CoMn2TiO6 (R3, #146) was studied in r2SCAN+U, where its elastic constant (C11) equals 326 GPa, its elastic constant (C12) equals 152 GPa, its elastic constant (C13) equals 121 GPa, its elastic constant (C33) equals 262 GPa, its elastic constant (C44) equals 60.0 GPa and its elastic constant (C14) equals 10.0 GPa.

Within r2SCAN meta-GGA, amorphous 81SiO2–10.7Al2O3–8.3P2O5 (mol%) (remark: a learned potential made the glass) is found to have a static dielectric constant of 4.075.

Within r2SCAN+rVV10, Ti3SbTe3 (P6_3/m, #176) is found to have a states at the Fermi level of 0.39 per eV per atom.

Within r2SCAN meta-GGA, Rb2AuF5 (P4/mmm, #123) is found to have an electron mass (in the ab plane) of 1.7 m_e.

ordered Mg0.5Zn0.5Te (R3m, #160) was studied in r2SCAN + SOC, where its undoped conductivity over relaxation time (900 K) equals 0.00015 ×10¹⁸ per Ω m s.

HfNbMo (Imma, #74) was studied in r2SCAN meta-GGA, where its quadrupole coupling size (Nb) equals 22.2 MHz, its highest NQR line (Nb) equals 3.68 MHz, its field gradient Vzz (Mo) equals 6.69 ×10²¹ V/m², its field gradient's asymmetry (Mo) equals 0.18, its quadrupole coupling size (Mo) equals 3.56 MHz and its highest NQR line (Mo) equals 1.06 MHz.

Within r2SCAN meta-GGA, La3Pt2AuIn3 (P-62m) is found to have a width of hyperbolic range of 0.00 eV and a mean interband ε2 from 800 to 2500 nm of 28.

KBiSnS3 (P21/m) was studied in r2SCAN+rVV10, where its mean Bader charge (K) equals 0.82 e, its mean Bader charge (Bi) equals 1.35 e, its mean Bader charge (Sn) equals 0.97 e and its mean Bader charge (S) equals -1.05 e.